First-principles data

We ran r²SCAN+rVV10 on BaSrSb2 (Cm) and found that its distance between nearest antimony atoms is 2.88 Å, its Ba–Sb nearest-neighbor distance is 3.39 Å and its Sr–Sb nearest-neighbor distance is 3.40 Å.

When La2NbRh4As3 (P-4m2) is calculated with r2SCAN meta-GGA, the resistivity × MFP, worst axis is 70.9 ×10⁻¹⁶ Ω m².

When In$_2$N$_5$Sc$_3$ (R$\bar{3}$m) is calculated with r²SCAN+rVV10, the E$_f$ is -1.34 eV per atom.

We ran r²SCAN+SOC on AuGe$_2$S$_2$ (C2/m) (remark: The undoped crystal's own electrons and holes change the coefficient by 10 μV/K or more up to 10²¹ per cm³ at 300 K, up to 10²¹ at 600 K and up to 10²¹ at 900 K, and the second set's often at heavier doping and lower temperature too. Those values hang on the overlap, and on giving electrons and holes the same relaxation time. r2SCAN can close a real gap. HSE06 gives these bands no gap) and found that its intrinsic electron or hole concentration at 300 K is 1.1e+21 cm⁻³, its intrinsic electron or hole concentration at 600 K is 1.2e+21 cm⁻³ and its intrinsic electron or hole concentration at 900 K is 1.2e+21 cm⁻³.

We ran r²SCAN+rVV10 on Mn$_3$S$_8$Te (R$\bar{3}$m) and found that its orbital-resolved DOS at E$_F$ for Mn 3d (eV⁻¹ per Mn atom) is 0.25, its orbital-resolved DOS at E$_F$ for Te 5s (eV⁻¹ per Te atom) is 0.13, its orbital-resolved DOS at E$_F$ for Te 5p (eV⁻¹ per Te atom) is 0.025 and its orbital-resolved DOS at E$_F$ for S 3p (eV⁻¹ per S atom) is 0.21.

We ran r2SCAN meta-GGA on AgIrMnO$_6$ (P$\bar{3}$1c) and found that its site-projected magnetic moment of Mn is 2.39 Bohr magnetons, its site-projected magnetic moment of Ir is -0.69 Bohr magnetons and its site-projected magnetic moment of O is -0.11 Bohr magnetons.

We ran r²SCAN+rVV10 on amorphous Sb$_{37}$S$_{63}$ (remark: a learned potential made the glass) and found that its average S Born effective charge Z* is -2.00 e and its average Sb Born effective charge Z* is 3.36 e.

When MnGeOS (Pbca) is calculated with r2SCAN meta-GGA, the convex hull distance ΔE$_{hull}$ is 246 meV atom⁻¹, the cohesive energy E$_c$ is 4.22 eV per atom and the calculated density is 4.29 g/cm³.

We ran r2SCAN meta-GGA on the IrO$_4$Y(100) surface (P2$_1$/c) (slab: large) and found that its r2SCAN-calculated adsorption energy E$_{ads}$ for CH$_3$ is -0.13 eV.

When Ta2NbGe (Cmcm) is calculated with r2SCAN meta-GGA, the electric field gradient V$_{zz}$ at Ta is -13.9 ×10²¹ V/m², the asymmetry parameter η of the Ta EFG tensor is 0.39, the magnitude of the Ta quadrupole coupling constant is 1063 MHz, the Ta NQR frequency ν$_{NQR}$ (highest line) is 224 MHz, the electric field gradient V$_{zz}$ at Nb is -4.55 ×10²¹ V/m² and the asymmetry parameter η of the Nb EFG tensor is 0.01.

When Ce2BeSiC (P21/m) is calculated with r2SCAN meta-GGA, the mean Ce Bader volume is 21.2 Å^3, the mean Be Bader volume is 3.6 Å^3, the mean Si Bader volume is 32.8 Å^3 and the mean C Bader volume is 18.4 Å^3.

When Ca$_6$MgPd$_2$ (Immm) is calculated with r2SCAN meta-GGA, the mean atomic volume is 30.6 Å³/atom.